Computed values

Within DFT-HSE06, a Cr<sub>i</sub> center in wurtzite AlN (P6<sub>3</sub>mc, No. 186) is found to have a zero-phonon line energy E<sub>ZPL</sub> for capture of a hole by the defect with charge +1 of 2.87 eV, a lattice reorganization energy λ (h⁺ capture, initial q = +1) of 0.68 eV, a mean energy of the phonons coupled to hole capture by a centre of charge +1 of 91 meV, a lower-bound estimate of the Huang–Rhys parameter S for hole trapping in charge state +1 of 7.5, a classical hole capture barrier (q = +1) of 1.75 eV and an E<sub>em</sub> (radiative h⁺ capture, initial charge +1) of 2.19 eV.
VPt<sub>2</sub>S<sub>6</sub> (C2/m, No. 12) was studied in rVV10, where its mean distance d<sub>avg</sub> of the 6 nearest atoms from the V site equals 2.421 angstrom.
The (100) facet of VIrK<sub>2</sub>O<sub>6</sub> (Fm-3m, No. 225) was studied in DFT-r2SCAN, where its surface energy γ equals 0.6 J/m².
PdVTa<sub>6</sub> (I4/mmm, No. 139) was studied in DFT-r2SCAN, where its B<sub>0</sub> equals 199 GPa.